{"compound": "ScInN2", "space_group": "Pmmn", "method": "PET-OMAD-S (machine-learned potential)", "unit cell volume [Å³]": 94.80, "number of formula units Z": 2}
{"compound": "SrNaAs", "space_group": "No. 216", "method": "r2SCAN meta-GGA", "unit cell volume (12 atoms) [Å³]": 372.9}
{"compound": "LiAlMnO4", "space_group": "Pnma", "method": "PBE+U", "unit cell volume [Å³]": 268.8, "number of atoms in the cell": 28}
{"compound": "Mg3Ca3N4", "space_group": "No. 6", "method": "r2SCAN+rVV10", "unit cell volume (10 atoms) [Å³]": 140.4}
{"compound": "nitrogen dioxide", "space_group": "No. 186", "method": "r2SCAN+D4", "unit cell volume [Å³]": 154.8, "number of atoms in the cell": 12}
{"compound": "Cs3AgAu3", "space_group": "Cmcm", "method": "r2SCAN+rVV10", "unit cell volume (Z = 4) [Å³]": 927.6}
{"compound": "Lu4Li2O7", "space_group": "No. 15", "method": "r2SCAN meta-GGA", "unit cell volume [Å³]": 657.3, "number of atoms in the cell": 52}
{"compound": "delta′-dititanium nitride", "method": "r2SCAN meta-GGA", "unit cell volume [Å³]": 150.8, "number of formula units Z": 4}
{"compound": "BiTiLaO6", "space_group": "No. 149", "method": "HSE06 hybrid DFT", "unit cell volume [Å³]": 127.7, "number of formula units Z": 1}
{"compound": "dicopper antimonide", "space_group": "No. 129", "method": "DFT-LDA", "unit cell volume (6 atoms) [Å³]": 91.62}
{"compound": "PbRuBa2S6", "space_group": "No. 123", "method": "MACE-MPA-0 (machine-learned potential)", "unit cell volume (10 atoms) [Å³]": 258.8}
{"compound": "Ag4SiGeSe6", "space_group": "Cm", "method": "SevenNet-l3i5 (machine-learned potential)", "unit cell volume [Å³]": 628.2, "number of formula units Z": 2}